DFT results

[r2SCAN] tetragonal AsNiZn (P4/nmm, tetragonal), neutral Ni self-interstitial, 24-site supercell: maximum host-atom displacement Δr_max = 0.143 Å
[PBEsol] ZrBi (P4/nmm), neutral C interstitial, 32-atom cell: maximum host-atom displacement Δr_max = 0.153 Å
[HSE06] Cr2MnZnF8 (C2/m), neutral Li interstitial, 24-atom cell (remark: not the ground state): maximum host-atom displacement Δr_max = 2.538 Å
[r2SCAN] tetragonal GaIr2Ti (I4/mmm, tetragonal), neutral interstitial B, 32-site supercell: maximum host-atom displacement Δr_max = 0.412 Å
[r2SCAN+rVV10] tetragonal ordered Sn0.5Ge0.5O (P4/nmm, tetragonal), neutral Ge self-interstitial, 32-site supercell: maximum host-atom displacement Δr_max = 0.715 Å
[r2SCAN] rhombohedral AuPd8Sn6 (R-3, rhombohedral), neutral Pd self-interstitial, 30-site supercell: maximum host-atom displacement Δr_max = 0.210 Å
[r2SCAN] Y5SiSe4 (I4/m), neutral Se interstitial, 30-atom cell: maximum host-atom displacement Δr_max = 0.358 Å
[r2SCAN] triclinic AlAs4In5Sb2 (P1, triclinic), neutral interstitial Cu, 24-site supercell: maximum host-atom displacement Δr_max = 0.229 Å